DFT results

Formula; Symmetry; Method; Average interband ε₂ between 800 and 2500 nm
titanium aluminide (TiAl); I4_1/amd; r2SCAN; 36